DFT results

With r²SCAN+rVV10, we obtain for CdAg2GeTe3Se in Cm a unit cell volume (Z = 2) of 482.2 Å³ and a volume per atom of 30.14 Å³.

With GGA-PBEsol, we obtain for Mg5Ag6Pb in Immm a unit cell volume of 444.1 Å³ and a number of formula units Z of 2.

With r²SCAN, we obtain for SnCdK2S4 in C2 a unit cell volume of 458.6 Å³ and a number of formula units Z of 2.

With r²SCAN, we obtain for MgScCrS4 in Imma a unit cell volume (Z = 4) of 566.4 Å³ and a volume per atom of 20.23 Å³.

With optB88-vdW, we obtain for Ca4RbKCs2Sb4 in I4mm a unit cell volume of 1001 Å³ and a number of formula units Z of 2.

Calculations on WPbS2Se2 in Cm with rVV10 yield a unit cell volume of 305.8 Å³ and a number of formula units Z of 2.

Calculations on wurtzite zinc(II) sulfide in P63mc with GGA-PBE yield a unit cell volume (4 atoms) of 80.55 Å³.

Calculations on Li2RuSc3 in P4/mmm with r²SCAN+rVV10 yield a unit cell volume of 122.9 Å³ and a number of atoms in the cell of 6.

Calculations on NbCs2OCl5 in I4mm with HSE yield a unit cell volume (18 atoms) of 572.7 Å³ and a volume per atom of 31.81 Å³.

Calculations on GaAlTe2 in P4/mmm with GGA-PBEsol yield a unit cell volume of 96.82 Å³ and a number of formula units Z of 1.

Calculations on RuMoTaTi in P4mm with SevenNet-l3i5 (machine-learned potential) yield a unit cell volume (Z = 1) of 63.00 Å³.

Calculations on NpBa2K3O6 in C2/m with r²SCAN yield a unit cell volume of 461.0 Å³, a number of formula units Z of 2 and a volume per atom of 19.21 Å³.

Calculations on CdBiP in C2 with r²SCAN yield a unit cell volume (12 atoms) of 337.2 Å³.

Calculations on CrAs3Se6S2 in C2/m with rev-vdW-DF2 yield a unit cell volume (24 atoms) of 527.8 Å³.

Calculations on Pb2ZrTiO6 (lead zirconate titanate 50/50) in I4mm with MACE-MPA-0 (machine-learned potential) yield a unit cell volume (20 atoms) of 293.3 Å³.

With r²SCAN, we obtain for Sr2CuB2O6 in P21/c a unit cell volume (Z = 2) of 271.5 Å³ and a volume per atom of 12.34 Å³.

With LDA, we obtain for CuAgRhRu in F-43m (remark: doubtful) a unit cell volume (16 atoms) of 215.7 Å³ and a volume per atom of 13.48 Å³.

With r²SCAN+rVV10, we obtain for NiAs-type cobalt monoselenide a unit cell volume (Z = 2) of 61.68 Å³.

With SCAN0, we obtain for ZnCuAgSiSe4 in I-4 a unit cell volume (16 atoms) of 358.6 Å³.

With r²SCAN, we obtain for V5TiSb2 in P-4m2 a unit cell volume of 121.7 Å³ and a number of formula units Z of 1.

Calculations on Th3P4-type trihafnium tetranitride with HSE yield a unit cell volume of 300.4 Å³ and a number of formula units Z of 4.

With r²SCAN, we obtain for Cu3Ag5 in P4/mmm (remark: doubtful: two programs disagree under PBEsol) a unit cell volume of 121.0 Å³ and a number of formula units Z of 1.

With BEEF-vdW, we obtain for SnGeN2 in I-42d a unit cell volume of 240.7 Å³ and a number of formula units Z of 4.

Calculations on Cr2Sr3N8 in R-3m with r²SCAN yield a unit cell volume (hexagonal axes, Z = 3) of 595.2 Å³.